First-principles data

When Mn2Gd (Cmcm, #63) is calculated with DFT-r2SCAN, the volume of the conventional unit cell is 480.0 Å³ and the number of formula units Z is 8.
When KMgScS3 (P21/m) is calculated with r2SCAN+rVV10, the unit cell volume is 291.4 Å³, the number of atoms in the cell is 12 and the volume per atom is 24.28 Å³.
When Zn3AuCaSr (Cm, #8) is calculated with PET-OMat-S (machine-learned potential), the volume of the unit cell (Z = 2) is 276.9 Å³ and the volume per atom is 23.07 Å³.
We ran DFT-PBE on GaInPSb (R3m, #160) and found that its cell volume (hexagonal axes) is 340.9 Å³ and its number of formula units Z is 3.
We ran r2SCAN+rVV10 on C12H12AgN3O3S (P-1, #2) and found that its unit cell volume (64 atoms) is 646.4 Å³.
We ran DFT-PBEsol on Cu3Co2Ta3 (P-62m, #189) and found that its unit cell volume is 111.0 Å³, its number of atoms in the cell is 8 and its volume per atom is 13.87 Å³.
We ran DFT-r2SCAN on BaHgO2 (R-3m) and found that its cell volume V (hexagonal axes) is 287.0 Å³, its number of atoms in the cell is 12 and its volume per atom is 23.92 Å³.
We ran DFT-r2SCAN on Ni2Zn3Ge (Fd-3m) and found that its volume of the conventional unit cell is 1244 Å³, its number of formula units Z is 16 and its volume per atom is 12.96 Å³.
We ran DFT-r2SCAN on Ga4Mg7La3 (C2/m, #12) and found that its conventional cell volume (Z = 2) is 668.9 Å³.
We ran DFT-PBEsol on In5YLa4 (P4/mmm, #123) and found that its volume of the unit cell (10 atoms) is 286.8 Å³ and its volume per atom is 28.68 Å³.
We ran DFT-PBEsol on cubic calcium titanium oxide and found that its cell volume V is 56.82 Å³ and its number of atoms in the cell is 5.
When BiLi6KO6 (R-3m, #166) is calculated with DFT-PBEsol, the unit cell volume (hexagonal axes) is 448.2 Å³ and the number of atoms in the cell is 42.
We ran DFT-r2SCAN on K2PbO3 (P63/mcm) and found that its volume of the unit cell is 388.6 Å³ and its number of atoms in the cell is 24.
When Sn2Si3C4Ge (Cm) is calculated with DFT-PBEsol (remark: doubtful: it relaxed to a cell whose proportions differ from the given one's by over 8%), the cell volume V is 286.9 Å³ and the number of formula units Z is 2.
When Sr3Bi2O (Cmcm) is calculated with r2SCAN+rVV10, the unit cell volume (24 atoms) is 732.7 Å³ and the volume per atom is 30.53 Å³.
When Cs4IrS4 (C2/m) is calculated with DFT-r2SCAN (remark: not the ground state), the unit cell volume (18 atoms) is 648.1 Å³.
When Zr5Hf (P6/mmm, #191) is calculated with DFT-PBEsol, the volume of the conventional unit cell is 132.1 Å³ and the number of atoms in the cell is 6.
When MgCdS2 (P-3m1) is calculated with r2SCAN-L, the unit cell volume (12 atoms) is 228.7 Å³ and the volume per atom is 19.06 Å³.
When PbLaFe2O6 (R32) is calculated with DFT-PBEsol, the unit cell volume (hexagonal axes, Z = 3) is 333.6 Å³ and the volume per atom is 11.12 Å³.
When Ba2BiInSe5 (Cmc21) is calculated with r2SCAN0, the conventional cell volume (36 atoms) is 1108 Å³ and the volume per atom is 30.79 Å³.
When SnTiBa2O6 (P4/mmm, #123) is calculated with DFT-PBEsol, the unit cell volume (10 atoms) is 132.9 Å³ and the volume per atom is 13.29 Å³.
When Pu2C3-type diyttrium tricarbide is calculated with PET-OMat-S (machine-learned potential), the conventional cell volume is 559.5 Å³ and the number of atoms in the cell is 40.
When BiMnO4 (Cmmm, #65) is calculated with PET-OMat-S (machine-learned potential), the unit-cell volume (12 atoms) is 151.1 Å³.
We ran DFT-PBEsol on La8Zn6AlTl (Fmm2) and found that its conventional cell volume is 1725 Å³ and its number of atoms in the cell is 64.
When Sr2BiNbO6 (R3) is calculated with DFT-r2SCAN, the unit cell volume (hexagonal axes, 30 atoms) is 469.5 Å³.
We ran vdW-DF-cx on C8H12S4 (P-1, #2) and found that its volume of the conventional unit cell (Z = 1) is 266.3 Å³ and its volume per atom is 11.10 Å³.
When Pb3CaSe4 (Cmmm, #65) is calculated with SCAN, the volume of the unit cell (Z = 2) is 457.3 Å³.
We ran LAK on zinc telluride and found that its unit-cell volume (8 atoms) is 241.8 Å³ and its volume per atom is 30.23 Å³.
When C15 Ni2Pu (Fd-3m, #227) is calculated with DFT-r2SCAN, the unit cell volume (Z = 8) is 356.4 Å³.
We ran MS0 on Ag3Rb2FrP2 (R-3m, #166) and found that its unit cell volume (hexagonal axes, 24 atoms) is 722.9 Å³.
When SnGeCO (P3m1) is calculated with DFT (LDA), the unit cell volume is 54.99 Å³, the number of atoms in the cell is 4 and the volume per atom is 13.75 Å³.
When aluminum trichloride (R-3, #148) is calculated with vdW-DF2, the volume of the conventional unit cell (hexagonal axes, Z = 6) is 561.0 Å³ and the volume per atom is 23.38 Å³.